First-principles data

We ran r2SCAN with HSE06 band edges on P on Zr's site in HfZrO4 (Cmmm) and found that its zero phonon line (hole capture at charge -1) is 2.99 eV, its relaxation energy (hole capture at charge -1) is 1.37 eV, its mean phonon energy (hole capture at charge -1) is 73 meV, its lower bound on the Huang Rhys factor (hole capture at charge -1) is 18.8, its classical barrier to nonradiative capture (hole capture at charge -1) is 0.47 eV and its emission peak if radiative (hole capture at charge -1) is 1.61 eV.

When Mn3CaCl8 (R-3m) is calculated with r2SCAN+U+rVV10, the mean Bader basin volume (Ca) is 12.6 Å³, the mean Bader basin volume (Mn) is 11.5 Å³ and the mean Bader basin volume (Cl) is 29.9 Å³.

When Na5RuO5 (C2/m) is calculated with r2SCAN shifted to the HSE06 gap, the refractive index at long wavelengths is 2.15, the electronic permittivity is 4.61, the refractive index at 589 nm is 2.40, the birefringence at long wavelengths is 0.176, the birefringence at 589 nm is 0.341 and the onset of direct absorption at 1 per μm is 2.56 eV.

When Ga12AuY4 (Im-3m) is calculated with DFT (r2SCAN), the mean Bader charge (Y) is 1.56 e, the mean Bader charge (Au) is -1.08 e and the mean Bader charge (Ga) is -0.43 e.

We ran r2SCAN with HSE06 band edges on the point defect Ti(Ta) in TaMgLaSrO6 (Pc) (in the growth that favours it most) and found that its formation energy with Fermi level at valence band top (charge +1) is 0.41 eV, its formation energy with Fermi level at valence band top (charge 0) is 1.25 eV, its formation energy with Fermi level at valence band top (charge -1) is 2.45 eV and its formation energy with Fermi level at valence band top (charge -2) is 7.62 eV.

We ran DFT (PBEsol) on double perovskite TaAlSr2O6 (Fm-3m) (at 8 GPa) and found that its lowest optical phonon at the zone centre (negative if imaginary) is -56.71 cm⁻¹.

We ran r2SCAN+rVV10 with HSE06 band edges on P63/mmc InGaO3(10-12) on Fm-3m LuN(100) and found that its valence offset (film less substrate) is -2.45 eV and its conduction offset (film less substrate) is -0.213 eV.

We ran r2SCAN+rVV10 on PaLaRb2Se4 (P2/m) and found that its states at the Fermi level per eV per atom of its element (La 5d) is 0.34, its states at the Fermi level per eV per atom of its element (La 4f) is 0.053, its states at the Fermi level per eV per atom of its element (Pa 6d) is 0.75, its states at the Fermi level per eV per atom of its element (Pa 5f) is 1.61 and its states at the Fermi level per eV per atom of its element (Se 4p) is 0.037.